Simulation summary

r2SCAN+rVV10 gives CoPt(100) (P4/mmm) on top of Bi2Se3(0001) (R-3m) a shortest interatomic distance across the interface of 2.42 Å and an interface dipole (ID) of -1.07 eV. r2SCAN predicts that Y5BSe4 [I4/m, No. 87] has a CIE L* of 55, an a* value of 8, a CIE b* of -2 and a C*ab of 8. r2SCAN gives Zr5O2N4 [C2/m] a calculated band gap Eg of 0.00 eV. r2SCAN gives K3Ba3IrO8 [R-3m, No. 166] an average Bader volume of K of 20.0 Å^3, an average Bader volume of Ba of 25.3 Å^3, an average Bader volume of Ir of 10.7 Å^3 and an average Bader volume of O of 16.4 Å^3. r2SCAN predicts that the Rh2WO6 (100) surface [P4_2/mnm, No. 136] (outermost layer 3 O, subsurface Rh2W) has a workfunction of 6.00 eV. HSE06 gives a Li interstitial defect in hafnium(IV) oxide (HfO2) [Pca2_1, No. 29] (remark: further charges may be stable) an E(+/0) - E_VBM of 5.33 eV and an E_CBM - E(+/0) of 0.75 eV. r2SCAN predicts that Ti5Ge3 on top of InP(110) has an interface energy per unit area of 0.29 J m-2. r2SCAN predicts that Ti2IrZn [P4/mmm] has an average Bader volume of Ti of 10.0 Å^3, an average Bader volume of Ir of 24.1 Å^3 and an average Bader volume of Zn of 15.8 Å^3. mBEEF predicts that LiLaSTe [P3m1, No. 156] has a hole eff. mass (directional harmonic avg.) of 0.635 m_0. r2SCAN predicts that Ba2LaGaSe5 [P-1, No. 2] has a r2SCAN band gap without spin-orbit coupling of 2.17 eV. r2SCAN predicts that La2RhRuO8 [P-1] has a formation energy from the elements of -2.09 eV per atom. PBEsol predicts that AsSbSeTe2 [C2] (at 4 GPa) has a lattice parameter along the a axis of 9.909 Å, a length of lattice vector b of 7.411 Å, a length of lattice vector c of 7.142 Å, a ρ_calc of 7.047 g cm⁻³, a mean nearest-neighbour (NN) spacing of 2.638 Å and a minimum first-shell coordination distance d_min of Se of 2.460 Å. r2SCAN with HSE06 band edges gives PdSi on CdTe(001) (remark: this method failed a lab check: a barrier's change between two contacts on one III–V crystal; this method failed a lab check: a barrier's change between two nitrides or other such compounds on Si or Ge) an n-type Schottky barrier of 0.55 eV and a p-type Schottky barrier of 0.69 eV. r2SCAN predicts that CrNi2Al [P4/mmm] has a volume per atom of 12.1 Å^3/atom. r2SCAN+rVV10 with HSE06 band edges predicts that Al2O3(01-12) (R-3c)/CuInS2(101) (I-42d) has an Ev(Al2O3) - Ev(CuInS2) of -3.21 eV and an Ec(Al2O3) - Ec(CuInS2) of 3.80 eV. r2SCAN predicts that disilver sulfide (Ag2S) [Cmcm, No. 63] has a compression modulus of 35 GPa. r2SCAN predicts that Hf2Ti3Co8Sn3 [Pm-3m, No. 221] has a volume per atom of 14.4 Å^3/atom. r2SCAN predicts that Co4SnS8 [F-43m, No. 216] has a VBM-referenced center of mass of the occupied S 3p partial DOS of -3.47 eV. r2SCAN predicts that BaSn(BO3)2 [R-3, No. 148] has an E_hull of 0.0 meV atom⁻¹, an E_coh of 6.08 eV per atom, a ρ_calc of 4.80 g cm⁻³ and a formation energy E_f calculated with spin–orbit coupling (SOC) of -2.607 eV per atom. r2SCAN gives C14 Laves phase ZrTc2 a superconducting gap parameter Δ of 2.3 meV, a superconducting gap spread of 25 %, a London penetration length of 74 nm, a coherence length ξ of 14 nm, a phonon-enhanced Sommerfeld coefficient of 13 mJ/(K² mol of formula units) and a total DOS at the Fermi level (both spins) of 0.86 per eV per atom. r2SCAN predicts that Ti2Mo [I4/mmm, No. 139] has a spectral reflectance R(λ) at 450 nm of 54 %, a spectral reflectance R(λ) at 550 nm of 56 %, a spectral reflectance R(λ) at 633 nm of 58 % and a spectral reflectance R(λ) at 650 nm of 58 %. vdW-DF-C09 gives Cd2ScPd3 [P4/mmm, No. 123] an average DOS within approximately ±0.2 eV of the Fermi level of 0.372 states/eV per atom. r2SCAN+SOC predicts that hole carriers in LiGaRh4O8 [F-43m, No. 216] (remark: The undoped crystal's own electrons and holes change the coefficient by 10 μV/K or more up to 10¹⁹ per cm³ at 900 K, and the second set's often at heavier doping and lower temperature too. Those values, of which some even have their sign reversed, hang on the gap, and on giving electrons and holes the same relaxation time. r2SCAN usually makes a gap too narrow. HSE06 gives these bands a gap of 2.67 eV; The holes are so heavy that they may hop rather than move in bands, which the calculation assumes) has a 900 K Seebeck coefficient when doped to 1e+18 carriers per cubic centimeter of -471 μV K⁻¹, a 900 K Seebeck coefficient when doped to 1e+19 carriers per cubic centimeter of 609 μV K⁻¹, a 900 K Seebeck coefficient when doped to 1e+20 carriers per cubic centimeter of 503 μV K⁻¹ and a 900 K Seebeck coefficient when doped to 1e+21 carriers per cubic centimeter of 306 μV K⁻¹. HSE06 predicts that Na2Ba2UO2S4 [P-1, No. 2] (+3% biaxial strain in the (001) plane) has a calculated smallest direct gap of 2.690 eV. vdW-DF2 gives Ta substituting for Mo (site 2 of 2) in Ca3MoO6 [R-3] (1 in 4) (remark: doubtful: it includes the strain energy of another functional's geometry) an energy of substitution of -1.78 eV. r2SCAN+U shifted to the HSE06 gap gives SrCo2(AsO4)2 [P-1] a refractive index at 589 nm in a direction 11° from the b axis of 1.82, a principal index of refraction at λ = 589 nm with vibration direction 42° from c of 1.84 and a real part of the refractive index at 589 nm with the electric field 19° off the a axis of 1.86. r2SCAN+rVV10 predicts that C3H10CaCl2N2O4 [P-1] has an E_hull of 90 meV atom⁻¹, an E_coh of 4.29 eV per atom and a ρ_calc of 1.73 g cm⁻³. r2SCAN+U+rVV10 shifted to the HSE06 gap gives In2VBr6 [R3, No. 146] a calculated onset energy in excess of the band gap Eg of 0.03 eV, an absorption threshold for vertical transitions at α = 10 μm⁻¹ of 2.77 eV, a 589 nm absorption coefficient due to k-conserving transitions of 0.00 per μm and an ideal solar cell efficiency η (thickness L = 0.5 μm, direct absorption) of 7.7 %. r2SCAN predicts that LaNi2Ga2 [I4/mmm, No. 139] has an orbital-resolved DOS at EF for La 5d (eV⁻¹ per La atom) of 0.81, an orbital-resolved DOS at EF for La 4f (eV⁻¹ per La atom) of 0.11, an orbital-resolved DOS at EF for Ni 3d (eV⁻¹ per Ni atom) of 0.64, an orbital-resolved DOS at EF for Ga 4s (eV⁻¹ per Ga atom) of 0.052 and an orbital-resolved DOS at EF for Ga 4p (eV⁻¹ per Ga atom) of 0.60. r2SCAN gives CoPd2Cu [R3m, No. 160] a first-neighbor distance r(Co–Pd) of 2.62 Å and a first-neighbor distance r(Pd–Cu) of 2.65 Å. r2SCAN+rVV10 gives amorphous In37Zn37Mg26 oxide (remark: a learned potential made the glass) a volumetric mass density of 5.575 g cm⁻³, a Young's modulus E of 105.536 GPa, a mean cation coordination number of 4.754, a mean bond length of 2.065 Å and a formation energy of -1.941 eV per atom. r2SCAN+rVV10 with HSE06 band edges predicts that Li at the Mg position in Mg3TeSe2 [Cc, No. 9] (site 4a at 0.03 0.24 0.5) (remark: further charges may be stable) has a number of unpaired electrons in the 0 charge state of 1 and a number of unpaired electrons in the -1 charge state of 0.00.